Simulation summary

Q: What does r2SCAN's bands fitted to HSE06's (with spin-orbit coupling) give for monoclinic Mg$_2$Sn$_2$AsP$_3$ in C2?
A: The band gap of the bands used, in HSE06 with spin-orbit coupling is 1.89 eV.

Q: What does r2SCAN's bands fitted to HSE06's (with spin-orbit coupling) give for rhombohedral SrZrN$_2$ in R$\bar{3}$m?
A: The band gap of the bands used, in HSE06 with spin-orbit coupling is 1.13 eV.

Q: What does r2SCAN's bands fitted to HSE06's (with spin-orbit coupling) give for monoclinic Cu$_6$HfTaTe$_7$I in Cm?
A: The band gap of the bands used, in HSE06 with spin-orbit coupling is 1.70 eV.

Task: estimate the r2SCAN's bands fitted to HSE06's (with spin-orbit coupling) result for hexagonal BePo in P6$_3$mc (temperature: 300, bands: hse06, carriers: holes, doping: 19).
Answer: band gap of the bands used, in HSE06 with spin-orbit coupling 1.52 eV

Task: estimate the r2SCAN's bands fitted to HSE06's (with spin-orbit coupling) result for cubic CsAu in Fm$\bar{3}$m (temperature: 600, bands: hse06, carriers: electrons, doping: 19).
Answer: band gap of the bands used, in HSE06 with spin-orbit coupling 2.33 eV

Task: estimate the r2SCAN's bands fitted to HSE06's (with spin-orbit coupling) result for tetragonal LiTlTe$_2$ in I$\bar{4}$2d (temperature: 600, bands: hse06, carriers: holes, doping: 19).
Answer: band gap of the bands used, in HSE06 with spin-orbit coupling 1.08 eV

Task: estimate the r2SCAN's bands fitted to HSE06's (with spin-orbit coupling) result for La3Ag3Bi4 in I-43d (temperature: 900, bands: hse06, carriers: holes, doping: 19).
Answer: band gap of the bands used, in HSE06 with spin-orbit coupling 0.47 eV